Simulation summary

Task: estimate the r²SCAN result for rhombohedral Na2Li2CaBi2 (R-3m).
Answer: volume of the conventional unit cell (hexagonal axes) 557.4 Å³ and number of formula units Z 3

Q: What does GGA-PBEsol give for tetragonal AgGaGeO4 (I-4)?
A: The cell volume V (14 atoms) is 204.5 Å³.